{"compound": "Mg2BC2", "space_group": "I4/mmm, tetragonal", "method": "r²SCAN", "remark": "doubtful: the cell and its end members may not have kept one structure", "energy of mixing from Mg2C3 and Mg2B3 in the C2/m structure [meV/atom]": -172.7}